Calculated properties

When SrTa6O16 (space group Cm) (gap: own, wavelength: 589, thickness: 500) is calculated with r2SCAN with independent particles and r2SCANh's gap, where absorption reaches 1 per μm (remark: by direct transitions alone, 0.78 eV above the indirect gap), the threshold energy hν for an absorption coefficient of 1 per micron is 4.57 eV.